triclinic Na3NiO6V2 in P-1 by r2SCAN => net magnetic moment 0.00 μB/formula unit
rhombohedral AlMo2Nb2 in R-3m by r2SCAN => net magnetic moment per f.u. 0.00 μ_B
Cd2AuScTe4 in P-3m1 by r2SCAN => net magnetic moment per f.u. 0.00 μ_B
tetragonal RuSi3Th in I4mm by r2SCAN => magnetic moment per formula unit 0.00 μB
cubic InMnPtRh in F-43m by HSE06 (remark: another spin order may be lower) => magnetic moment 5.15 μB/formula unit
monoclinic Be2MgSe3 in C2 by r2SCAN => magnetic moment 0.00 μB/formula unit
KAlMo2O8 in P-3m1 by r2SCAN => magnetic moment per formula unit 0.00 μB
hexagonal Mg4N12P6Te in P63mc by r2SCAN => total magnetic moment per formula unit 0.00 μB
monoclinic Ni3O11P3 in P21/c by HSE06 (remark: the magnetic order is undecided) => magnetic moment per formula unit 0.00 μB
orthorhombic CoNi in Pnma by HSE03 => net magnetic moment per f.u. 2.67 μ_B
cubic CuHgMgSc in F-43m by r2SCAN => total spin moment 0.00 μB per formula unit
L21 Cu2HoIn by OFR2 (remark: other calculations of this phase find no net moment) => magnetic moment 3.63 μB per formula unit
trigonal CoPtSi in P3m1 by PBE => net moment 0.49 μB/formula unit
Bi2Ga4O9 in Pbam by PBEsol => magnetic moment 0.00 μB per formula unit
triclinic Al2BeMgN6Si2 in P1 by r2SCAN => magnetic moment 0.00 μB/formula unit
tetragonal CrFeGeRh in I-4m2 by r2SCAN => total magnetic moment 0.00 μB per formula unit
tetragonal IrO6PdSr2 in I4/m by LDA (remark: another spin order may be lower) => magnetic moment per formula unit 1.99 μB
tetragonal Al2SiZr in I-4m2 by r2SCAN => net moment 0.00 μB/formula unit
cubic KO3Pt in Pm-3m by r2SCAN => net moment per formula unit 1.71 μB
rhombohedral NaSe2Tm in R-3m by LDA (remark: another spin order may be lower) => total spin moment 1.80 μB/formula unit
hexagonal Rh2RuSn3U3 in P-6 by PBEsol+SOC (remark: another spin order may be lower) => net moment 4.74 μB/formula unit
monoclinic In2S5Te in Cm by r²SCAN+rVV10 => magnetic moment per formula unit 0.00 μB
tetragonal Ca2CrO4 in I4/mmm by PBEsol (remark: another spin order may be lower) => magnetic moment 1.86 μB per formula unit
FeRu5Al4 in P4/mmm by r2SCAN => total magnetic moment 0.00 μB/formula unit
orthorhombic As2BeSi in Pmc21 by r2SCAN => net moment per formula unit 0.00 μB
MoN2 in Fd-3m by r2SCAN => magnetic moment 0.00 μB per formula unit
triclinic As2Ba3CaF2 in P-1 by HSE06+D3 => total spin moment per formula unit 0.00 μB
α-CoO6V2 by r²SCAN+U (remark: the magnetic order is undecided) => magnetic moment 0.00 μB per formula unit
orthorhombic C2KN3 in Cmcm by HSE06+D3 => total magnetic moment 0.00 μB/formula unit
hexagonal Ga2InMn9 in P-62m by PBE (remark: doubtful; another spin order may be lower) => magnetic moment 4.29 μB per formula unit
hexagonal B2Os in P63/mmc by r2SCAN => net magnetic moment 0.00 μB/formula unit
monoclinic N3Ti3Zr in Cm by r2SCAN => net magnetic moment per f.u. 0.00 μ_B